| Crystal | Space group | Theory | Remark | Net magnetic moment [μB per formula unit] |
|---|---|---|---|---|
| ZnNiF4 | No. 15 | r²SCAN+U | - | 0.00 |
| YFe2Ge2 | I4/mmm | PBEsol | - | 1.22 |
| EuCu2GeSe4 | No. 152 | PBE+U | another spin order may be lower | 7.00 |
| BeSi3H6 | No. 2 | r²SCAN | - | 0.00 |